Be2MgSe3 (space group Cc, monoclinic) / r²SCAN+rVV10 / shear modulus 35 GPa / Young modulus 91 GPa
CuRuW2Nb4 (space group R-3m, rhombohedral), neutral Nb vacancy (V_Nb) (next to 3 Cu, 1 Ru and 4 W), 32-atom cell, from the pure elements / PBEsol / defect formation energy 3.37 eV
CsSrNbO4 (space group P21/m) / r2SCAN / absolute value of the nuclear quadrupole coupling constant of strontium 18.1 MHz / highest pure quadrupole resonance frequency of strontium 2.81 MHz / principal EFG component Vzz at the Nb site -10.2 ×10²¹ V/m² / (Vxx − Vyy)/Vzz at the Nb site 0.10 / absolute value of the nuclear quadrupole coupling constant of niobium 78.9 MHz / highest pure quadrupole resonance frequency of niobium 13.1 MHz
Cd6S5Te (space group R3, rhombohedral), +1% uniaxial strain along [1-100] / evGW0@r²SCAN / theoretical Eg (direct) 1.992 eV
Al4(P2S6)3 (space group C2), at 300 K / r²SCAN+rVV10 / median phonon mean free path for heat conduction 81 nm / median speed of heat-carrying phonons 3.7 km/s / median heat-carrier lifetime 19 ps
Mg2Rb3I2Br5 (space group I4/mmm, tetragonal) / r²SCAN+rVV10 / E_above_hull 7 meV atom⁻¹ / cohesive energy (E_coh) 3.14 eV per atom / mass density 3.97 g/cc / spin-orbit-corrected formation energy per atom -1.760 eV per atom
PdMoZr2 (space group Fm-3m, cubic) / PBEsol / B0 165 GPa
Ti5NbSb2 (space group P-4m2), (100) surface, ending in half a plane of Ti over Ti2Sb / r2SCAN / work function Φ 3.40 eV
CaSe2O5 (space group C2/c, monoclinic) / OFR2 (remark: doubtful) / me* 1.82 m_e
Zn6Au4Ca (space group P-6m2, hexagonal) / r2SCAN / gold 5d occupation number per atom 9.8 / occupied Au 5d band centre relative to EF -5.10 eV / zinc 3d occupation number per atom 10 / occupied Zn 3d band centre relative to EF -7.60 eV
SnGe2O6 (space group C2/c), (110) surface / r2SCAN / E_surf 0.93 J/m2
Ru4PdGa5 (space group P4/mmm) / r2SCAN / magnetisation μ0M 0.032 T / spin polarisation P(EF) -13 %
Ti6VTc3O20 (space group I41md) / r²SCAN+U / B0 241 GPa
Al2BaSb2O7 (space group R32, rhombohedral), (01-12) slab, top layer SbO, then O / r2SCAN / occupied surface-state energy relative to the VBM 0.55 eV / energy of the lowest unoccupied surface state below the CBM 0.11 eV / half the trace of the surface stress tensor (tensile positive) 1.7 N/m
amorphous Cu67Zr33 (at.%) / r2SCAN (remark: a learned potential made the glass) / ρ 7.854 g/cc / ΔEf -0.066 eV per atom
Pu4LiF10 (space group P-1, triclinic) / r2SCAN / magnetisation μ0M 1.17 T / spin polarisation P(EF) 100 %
FeNi5 (space group Amm2), Pt substituting for Fe, 1 in 6 / PBEsol / substitution energy 0.12 eV
CuZn(110) on Y2SiO5(001) (X2 oxyorthosilicate structure) / r²SCAN+rVV10 (remark: this method failed a lab check: a work of adhesion's change between two substrates) / W_sep 1.30 J/m2 / interfacial work of adhesion (bounded above by 2γ of the metal) 1.30 J/m2 / contact angle 101 deg
WAg3Cl8 (space group C222, orthorhombic) / r²SCAN+U+rVV10 shifted to the HSE06 gap / theoretical onset–gap separation (E_onset − E_gap) 0.23 eV / direct absorption edge (α = 10 μm⁻¹) 2.37 eV / linear absorption coefficient (direct transitions, 589 nm) 4.2 per μm / ideal solar cell efficiency for a 0.5 μm thick absorber with direct absorption only 24.3 %
Al4Ni5W (space group P4/mmm, tetragonal), +1.5% biaxial strain in the (001) plane / r²SCAN+SOC / D(E) averaged from about 0.2 eV below to about 0.2 eV above EF 0.591 states/eV per atom
Al8Hf3Sc (space group P3m1, trigonal), neutral Al vacancy (V_Al) (site 3 of 4), 36-atom cell, from the pure elements / MACE-MPA-0 (machine-learned potential) / defect formation energy 1.55 eV
ScAuSrS3 (space group P2_1/m, monoclinic), at 300 K / r2SCAN / phonon frequency below which 50% of the heat is carried 54 cm^-1 / phonon frequency below which 90% of the heat is carried 176 cm^-1
LaCu2CmO4 (space group P-3m1) / r2SCAN / energy separation to the next valence band of the same spin 0.00 eV
CdNaRbCl4 (space group P2_1/m, monoclinic) / r²SCAN + SOC / spin splitting of the valence band 0.00 meV / valence-band spin-splitting coefficient α 0.00 eV Å / energy separation of the spin-split conduction bands 0.00 meV / CB spin-splitting coefficient α 0.00 eV Å
brownmillerite GaScSr2O5, Sc on the Ga site (Sc_Ga), in the growth that favours it most / r²SCAN with HSE06 band edges / formation energy (charge 0, Fermi level at VBM) 0.43 eV
ZnPtC4N4 (space group P4_2/mcm, tetragonal) / r2SCAN / frequency ω of the strongest infrared-active mode 2236 cm^-1 / highest infrared intensity among the vibrational modes 1096 km/mol / IR intensity summed over all modes 2553 km/mol / highest LO frequency of the IR-active modes 2257 cm^-1
Sb4P6Se18 (space group P2_1/c, monoclinic), F-for-Se substitution (F_Se), site 4e at 0.16 0.65 0.11 / r²SCAN+rVV10 with HSE06 band edges / E(+1/-1) - E_VBM 1.23 eV / E_CBM - E(+1/-1) 0.84 eV
Co4SrSi6 (space group I-42m, tetragonal) / r2SCAN / shear modulus 70.6 GPa / Young modulus 183 GPa / Poisson's ratio 0.30 / mass density 5.29 g/cc / hydrostatic bulk modulus 150 GPa / A^U 4.6
Ag24TcSb7O31F (space group P1) / r2SCAN (remark: the magnetic order is undecided) / largest local moment 1.58 μB / magnetisation μ0M 0.04 T / energy of the lowest non-ferromagnetic order relative to the ferromagnetic state 0.0 meV per magnetic atom
BaIrBi2 (space group Cmcm) / r²SCAN+rVV10 / electronic DOS at the Fermi energy 0.46 per eV per atom
Ca3H5Cl (space group Cmcm, orthorhombic) / r2SCAN / heat of formation -1.01 eV per atom
Ti2MnF9 (space group C2/m, monoclinic) / r²SCAN+U / magnetisation μ0M 0.38 T / spin polarisation P(EF) 100 %